Simulation summary

- TaVCr (Imma, #74): DFT-r2SCAN theoretical energy gap including spin-orbit interaction 0.00 eV
- Zr2TaC2N (P3m1, #156), (11-20) face, 8.1 Å thick layer: SevenNet-0 (machine-learned potential) surface energy per unit area 2.4 J/m²
- InAlTe2 (I4/mcm, #140), electron transport: r²SCAN+SOC (remark: The undoped crystal's own electrons and holes change the coefficient by 10 μV/K or more up to 10¹⁹ per cm³ at 300 K, up to 10¹⁹ at 600 K and up to 10²⁰ at 900 K, and the second set's often at heavier doping and lower temperature too. Those values, of which some even have their sign reversed, hang on the gap, and on giving electrons and holes the same relaxation time. r2SCAN usually makes a gap too narrow. HSE06 gives these bands a gap of 0.18 eV) peak τ-scaled power factor σS²/τ at room temperature under the constraint abs(S) ≥ 100 μV K⁻¹ 3.0 ×10¹⁰ W/(m K² s), peak τ-scaled power factor σS²/τ at 600 K under the constraint abs(S) ≥ 100 μV K⁻¹ 12 ×10¹⁰ W/(m K² s)
- CsKIn2O2 (Cm, #8), [001]–[010] shear strain: +2.4%: optB88-vdW theoretical minimum direct energy gap 1.407 eV
- Pb3CdS4 (C2/m, #12): DFT-PBEsol atomic volume 24 Å3/atom
- Co3Cr4(PO4)6 (P-1): r²SCAN+U net spin moment 0.0 μB per atom
- Mg2InIrO6 (R3, #146): DFT-HSE06 theoretical lowest direct bandgap 1.55 eV
- VFe3Co (P21/m, #11): DFT-r2SCAN magnitude of the Co quadrupole coupling constant 13.1 MHz, position of the highest-frequency peak in the cobalt NQR spectrum 2.76 MHz
- Ti4TaAl3 (I4/mcm, #140): DFT-r2SCAN ΔEf -0.3 eV/atom
- HfV2C2 (R-3m, #166), ε_[11-20] = +3%, uniaxial: PBEsol+DMFT largest screened d-shell local moment in the paramagnetic phase 0.142 Bohr magnetons, largest unscreened (instantaneous) d-shell local moment 1.765 Bohr magnetons, m*/m_band 1.204
- Pd6Cu5In (Cmmm, #65): DFT-r2SCAN bare intraband plasma frequency ħω_p 5.45 eV, lowest bare plasma energy over all polarisations 5.38 eV, plasmonic quality factor −ε1/ε2 at 633 nm 0.53, solar absorptivity of the opaque material 36 %, T_lum (film thickness 10 nm) 27 %, width of the hyperbolic frequency range 0.00 eV
- tetragonal MoO2: r²SCAN+U maximum atomic magnetic moment μ_max 1.24 Bohr magnetons, volume magnetization μ0M 0.67 T, absolute value of the spin polarization at EF 100 %, E(lowest non-FM order) − E(FM) 95 meV per magnetic atom
- BaAgGaGe2 (I-4m2): DFT-r2SCAN bare intraband plasma frequency ħω_p 3.14 eV, lowest bare plasma energy over all polarisations 3.01 eV, position of the lowest plasmon resonance 12.41 eV, solar absorptivity of the opaque material 45 %, T_lum (film thickness 10 nm) 21 %, width of the hyperbolic frequency range 0.00 eV
- Cd3ZnS2Se2 (Cmm2), neutral Cd-on-Zn antisite, 32-atom cell, from the pure elements: DFT (LDA) defect formation enthalpy ΔHf 0.4 eV
- NaBO2 (C2/c, #15), in the unit cell of AgBO2: rVV10 frequency of the lowest Γ-point optical mode (negative values denote imaginary frequencies) 48.88 1/cm
- ScS2 (C2/m): DFT-PBEsol bulk modulus 85 GPa